formula	space group	method	remark	total spin moment [μB/formula unit]
layered perovskite VSr2O4	-	DFT (PBEsol)	other calculations of this phase find no net moment	0.83
Pt2TiMg	P4/mmm, no. 123	DFT (r2SCAN)	the magnetic order is undecided	0.00